First-principles data

VNi4Ru (Cmcm)
functional: r2SCAN
plasma frequency ωp: 3.62 eV
vF,rms: 3.14 ×10⁵ m/s
ρ0 × λ: 12.3 ×10⁻¹⁶ Ω m²
lowest Drude plasma frequency: 3.37 eV
maximum Drude plasma frequency: 3.84 eV
resistivity × MFP along the best axis: 10.9 ×10⁻¹⁶ Ω m²